Simulation summary

- TiTa2NbMo4 [R-3m], (11-20) surface, 11.3 Å film: MACE-MPA-0 (machine-learned potential) surface energy σ 2.57 J/m²
- NaCu(SO4)F [C2/c], (110) facet, outermost layer O, subsurface Na: r²SCAN surface energy σ 0.38 J/m²
- TiMoCo2Ge2 [P-4m2], (201) surface, no spin: r2SCAN+rVV10 (remark: may be polar) surface energy σ 2.82 J/m²
- ZnSiAsP [I212121], (001) facet, outermost layer half a layer of As, subsurface ZnSi: r²SCAN surface energy σ 1.05 J/m²
- chalcopyrite ZnSnP2 [I-42d], (100) surface: r²SCAN surface energy σ 0.83 J/m²
- CuInSeS [I212121], (011) facet: r²SCAN surface energy σ 0.46 J/m²
- Fe5Co4Ge [R-3m], (10-17) facet: r²SCAN surface energy σ 2.48 J/m²
- Hf2C [R-3m], (0001) facet: r2SCAN+D4 surface energy σ 1.95 J/m²
- ordered Ta0.2Nb0.8 [I4/m], (110) facet, outermost layer Nb, subsurface Nb and Ta: r²SCAN surface energy σ 2.42 J/m²
- MoRu2Ni [Imm2], (100) facet, 5.4 Å thin film: HSE (remark: doubtful: it includes the strain energy of another functional's geometry) surface energy σ 2.84 J/m²
- Rb2InGe4As7 [Cm], (010) facet: r2SCAN+rVV10 (remark: perhaps lowered by a distortion) surface energy σ 0.70 J/m²
- TbCu2Si2 [I4/mmm], (101) surface: r²SCAN surface energy σ 1.71 J/m²
- Co4Ni [C2/m], (100) facet, 7.1 Å thin film: GGA-PBEsol surface energy σ 2.83 J/m²
- Fe5Si2B [I4/mcm], (100) facet, outermost layer Fe, subsurface Si: r²SCAN surface energy σ 2.37 J/m²
- Hf5CuSb3 [P63/mcm], (0001) facet: r²SCAN surface energy σ 1.52 J/m²
- scheelite-type barium tungstate, (101) facet: r²SCAN surface energy σ 0.55 J/m²
- Ni7Ge4 [Cmcm], (130) facet, non-spin-polarized: r²SCAN surface energy σ 1.40 J/m²
- potassium trifluorostannate(II) [R-3], (10-11) facet, 5.3 Å thin film: GGA-PBEsol surface energy σ 0.26 J/m²
- YIr3P [I4mm], (101) facet: r²SCAN surface energy σ 1.99 J/m²
- Sb(BF4)F4 [Cmcm], (130) facet: r2SCAN+rVV10 surface energy σ 0.13 J/m²
- Ac3Zn2Si4 [C2/m], (40-1) facet: r2SCAN+rVV10 surface energy σ 1.14 J/m²
- SrAuZn2Sn [I4mm], (100) surface, 4.4 Å film: r²SCAN surface energy σ 0.81 J/m²
- Sn2GeO6 [Pbcn], (121) surface: r2SCAN+rVV10 surface energy σ 1.74 J/m²
- Cs2AlBi2 [Pnma], (110) facet: r2SCAN+rVV10 surface energy σ 0.32 J/m²